[DFT (r2SCAN)] Ca2BeSiS (space group R-3m): heat of formation = -1.22 eV atom⁻¹